First-principles data

## Nb6TlSe8 (#147)
r2SCAN results
r2SCAN plasma frequency: 2.22 eV
line resistivity at 8 nm linewidth and 300 K (square cross-section, r2SCAN): 95.2 micro-ohm cm
Ziman resistivity ρe-ph at T = 77 K (r²SCAN): 56.82 micro-ohm cm
r2SCAN Drude scattering time τ at room temperature: 3.7 fs
temperature coefficient of resistivity (TCR) due to electron-phonon scattering at room temperature, calculated with r2SCAN: 0.345 % per K
resistivity anisotropy ρ_max/ρ_min (r2SCAN): 63.97